Simulation summary

compound, space group, method, result
Sn2InAg, P4/mmm, DFT (r2SCAN), lowest optical phonon at the zone centre (negative if imaginary) 24.04 cm⁻¹
AlZn2V, P4/mmm, DFT (r2SCAN), net magnetic moment 0.00 μB per atom